DFT results

According to r2SCAN, Tm6UO12 in R-3 (300 K) has a median heat-carrier MFP of 69 nm, a median heat-carrier speed of 2.6 km/s and a median phonon scattering time for heat-carrying modes of 20 ps.